First-principles data

Crystal	Symmetry	Method	Remark	Result
Zr20Si13	P2/m	r2SCAN	-	cell volume V 630.6 Å³; number of formula units Z 1
In2Ge2TeSe	R3m	r²SCAN+rVV10	-	cell volume V (hexagonal axes) 526.1 Å³; number of formula units Z 3
MgTiNi2	Fm-3m	r2SCAN	-	cell volume V (Z = 4) 212.9 Å³
Th3In5	Cmcm	r2SCAN	-	cell volume V 888.8 Å³; number of atoms in the cell 32; volume per atom 27.78 Å³
delafossite PdCoO2	R-3m	HSE06	-	cell volume V (hexagonal axes) 122.1 Å³; number of atoms in the cell 12
Ta5Se2	I4/mmm	optB86b-vdW	-	cell volume V (14 atoms) 262.8 Å³
huntite-type SmAl3(BO3)4	-	r2SCAN	-	cell volume V (hexagonal axes, 60 atoms) 546.0 Å³
Hf2C	P42/mnm	MACE-MPA-0 (machine-learned potential)	-	cell volume V (Z = 2) 98.02 Å³
Sc15W16SbN48	R3	r²SCANh	-	cell volume V (hexagonal axes, 240 atoms) 2774 Å³
MgZnO2	R-3m	PBEsol	-	cell volume V (hexagonal axes) 114.5 Å³; number of formula units Z 3; volume per atom 9.542 Å³
K2ZnSnTe4	I-42m	PBEsol	-	cell volume V 510.3 Å³; number of atoms in the cell 16
ordered Ba0.75Sr0.25	P4/mmm	WC	-	cell volume V 207.5 Å³; number of atoms in the cell 4
Cu24Al7Sn	Fm-3m	PBEsol	-	cell volume V (128 atoms) 1565 Å³; volume per atom 12.23 Å³
Ag3Au3Sn10P12	R3m	r²SCAN+rVV10	-	cell volume V (hexagonal axes) 1903 Å³; number of formula units Z 3; volume per atom 22.66 Å³
AuAg	C2/m	PBEsol	-	cell volume V (Z = 2) 67.09 Å³
In7P3As4	R3m	r2SCAN	-	cell volume V (hexagonal axes) 1146 Å³; number of atoms in the cell 42
HoRe2	P6_3/mmc	r2SCAN	-	cell volume V (Z = 4) 220.1 Å³
Ba2LaNbO6	C2/m	PBEsol	-	cell volume V (20 atoms) 316.0 Å³
LaAgAu3	Imm2	PBEsol	-	cell volume V 209.4 Å³; number of atoms in the cell 10
Cr(SeO3)2	P21/c	r²SCAN+U	-	cell volume V (18 atoms) 258.8 Å³
Sr3O2(SO4)	Cmc2_1	HSE06	-	cell volume V (Z = 4) 692.4 Å³
Si2TeS	Pmc21	r²SCAN+D4	-	cell volume V 181.1 Å³; number of atoms in the cell 8; volume per atom 22.64 Å³
NiPd2Pt2	P4/mmm	r2SCAN	-	cell volume V 142.9 Å³; number of atoms in the cell 10
Sr2Pd3CuSn4	P-4m2	r2SCAN	-	cell volume V 230.2 Å³; number of atoms in the cell 10
Ta2Pd3Ru3Si4	I4/mmm	PET-MAD-S 1.6 (machine-learned potential)	-	cell volume V (Z = 2) 333.5 Å³
Na4BN2Cl	P4/mmm	PBEsol	doubtful	cell volume V 207.1 Å³; number of atoms in the cell 8
hexagonal HgO	-	revPBE+D3(BJ)	-	cell volume V 101.9 Å³; number of formula units Z 3
Y6MgZn3Ga2	Cm	r2SCAN	-	cell volume V (24 atoms) 559.4 Å³; volume per atom 23.31 Å³
La2NBi	P4/nmm	PET-OMat-S (machine-learned potential)	-	cell volume V (Z = 2) 224.1 Å³
IrBrCl2	C2/m	r²SCAN+rVV10	-	cell volume V (Z = 4) 374.9 Å³; volume per atom 23.43 Å³
In2PAs	P-4m2	LDA	-	cell volume V 105.8 Å³; number of formula units Z 1
LiBH4	P42/nmc	r2SCAN	-	cell volume V 92.64 Å³; number of atoms in the cell 12; volume per atom 7.720 Å³